Simulation summary

formula, space group, case, method, remark, result, experiment
InRu3Y4, P4/mmm, -, r2SCAN, -, "ħω_p 4.35 eV; r.m.s. Fermi speed 5.41 ×10⁵ m/s; ρ·λ 15.0 ×10⁻¹⁶ Ω m²; ωp,min 4.19 eV; Drude plasma energy (maximum over directions) 4.66 eV; ρ0λ along the best axis 13.7 ×10⁻¹⁶ Ω m²", -
RhCoBaAs2, I-4m2, -, r2SCAN with spin–orbit coupling, -, MAE per unit volume 0.10 MJ/m³; E_MCA 0.068 meV per magnetic atom, -
LiNi2O4, I41/amd, -, r2SCAN+U, -, ΔHf -1.20 eV/atom, -
"germanium-antimony-tellurium glass (36 at.% Ge, 32 at.% Sb and 32 at.% Te)", -, -, r2SCAN+rVV10, a learned potential made the glass, harmonic phonon specific heat at 100 K 0.182 J/(g K); harmonic phonon specific heat at 150 K 0.207 J/(g K); harmonic phonon specific heat at 200 K 0.219 J/(g K); harmonic phonon specific heat at 250 K 0.224 J/(g K); harmonic phonon specific heat at 300 K 0.227 J/(g K); harmonic phonon specific heat at 400 K 0.231 J/(g K), -
NiAu8Zn2, C2/m, -, r2SCAN, -, 3d-projected local density of states at the Fermi level per eV per nickel atom 1.26; 5d-projected local density of states at the Fermi level per eV per gold atom 0.088; 3d-projected local density of states at the Fermi level per eV per zinc atom 0.005, -
zinc-blende GaN, F-43m, -, HSE06, -, computed minimum direct band gap 3.05 eV, "band gap = 3.3 eV (zincblende, direct)"
barium metasilicate, P2_12_12_1, at 6 gigapascals, SCAN+rVV10, -, computed lowest direct band-gap energy E_dir 5.791 eV, -
strontium zinc niobate, P-3m1, conduction electrons, r2SCAN with spin–orbit coupling, -, "(PF/τ)_max (300 K, abs(S) ≥ 100 μV/K) 12 ×10¹⁰ W/(m K² s)", -
AgCrTiS4, P2, "neutral Cr-on-Ti antisite (site 1 of 2), 28-atom cell, from the pure elements", r2SCAN+rVV10, -, defect formation enthalpy ΔHf 2.13 eV, -
Rh5Zn4Ge, P4/mmm, -, r2SCAN, -, Rh 4d PDOS per atom integrated over occupied states 8.7; barycentre of the filled part of the Rh 4d band referenced to the Fermi energy -2.33 eV; Zn 3d PDOS per atom integrated over occupied states 10; barycentre of the filled part of the Zn 3d band referenced to the Fermi energy -6.86 eV; Ge 4s PDOS per atom integrated over occupied states 1.3; barycentre of the filled part of the Ge 4s band referenced to the Fermi energy -10.15 eV, -
ZnCa2Sr, P4/mmm, -, HSE06, -, computed VBM–CBM gap 0.00 eV, -
Au2Zr, I4/mmm, -, r2SCAN, -, 4d-projected local density of states at the Fermi level per eV per zirconium atom 0.73; 5d-projected local density of states at the Fermi level per eV per gold atom 0.059, -